Q: What does HSE06 give for CdXe3 (P63/mmc)?
A: The theoretical direct band gap is 4.11 eV.

Task: estimate the HSE06 result for tetragonal FLaO.
Answer: theoretical direct band gap 6.41 eV

Q: What does r2SCAN give for monoclinic ordered Cs<sub>0.5</sub>K<sub>0.5</sub>FeSe<sub>2</sub> (C2, no. 5)?
A: The theoretical direct band gap is 1.31 eV.

Q: What does r2SCAN give for Na7Bi3O10 (P-1)?
A: The theoretical direct band gap is 1.44 eV.

Q: What does r2SCANh give for monoclinic H<sub>2</sub>K<sub>3</sub>PZn (Cm, no. 8)?
A: The theoretical direct band gap is 2.06 eV and the ρ<sub>calc</sub> is 2.13 g cm⁻³.

Task: estimate the HSE06 result for delafossite AgO<sub>2</sub>Rh (R-3m, no. 166).
Answer: theoretical direct band gap 2.45 eV

Q: What does r2SCAN give for monoclinic C<sub>2</sub>N<sub>4</sub>NaY (C2/m, no. 12)?
A: The theoretical direct band gap is 3.94 eV.

Task: estimate the HSE06 result for Mg2NCl (I-42d).
Answer: theoretical direct band gap 3.38 eV

Task: estimate the HSE06 result for cubic Au<sub>3</sub>N (Pm-3m, no. 221).
Answer: theoretical direct band gap 1.76 eV

Task: estimate the r2SCAN result for cubic GaReRu<sub>2</sub> (Fm-3m, no. 225).
Answer: theoretical direct band gap 0.25 eV

Task: estimate the HSE06 result for rhombohedral Br<sub>6</sub>MgMn (R-3, no. 148).
Answer: theoretical direct band gap 0.97 eV

Task: estimate the HSE06 result for cubic CaO<sub>3</sub>Ti.
Answer: theoretical direct band gap 3.93 eV, ρ<sub>calc</sub> 3.98 g cm⁻³ and E<sub>compound</sub> − E<sub>competing</sub> phases 58 meV atom⁻¹
When CaO3Ti (orthorhombic perovskite, Pnma) is measured, the smallest direct gap is 3.5 eV (Gamma-Gamma, approximate). When CaO3Ti (orthorhombic phase II, Pnma) is measured, the density is 4.1 g/cm³ (298 K).